Simulation summary

- La3O6Y [R-3], neutral lanthanum vacancy (V_La), La-rich growth conditions: r²SCAN formation energy before geometry optimization 14.99 eV, net magnetic moment change Δμ 1 μB
- Cu2Li3O4 [C2/m], neutral oxygen vacancy (V_O), O-rich chemical potentials, position 4i, (x, y, z) = (0.44, 0, 0.16): r²SCAN (remark: Another defect let the crystal relax to a form that is 2 meV per atom lower, so the crystal may be unstable, though in a metal so small a gain may come from the sampling of k-points) formation energy before geometry optimization 2.96 eV